First-principles data

compound  symmetry  functional  result
orthorhombic tridymite (SiO2)  C2221  HSE06  cell volume V 374.3 Å³; number of atoms in the cell 24
beta-RuP4  -  PBEsol  unit-cell volume (Z = 3) 229.8 Å³
perovskite HfBaS3  -  PBEsol  cell volume 476.0 Å³; number of atoms in the cell 20
CuTiSc2  P4/mmm  r2SCAN  conventional cell volume (Z = 1) 75.62 Å³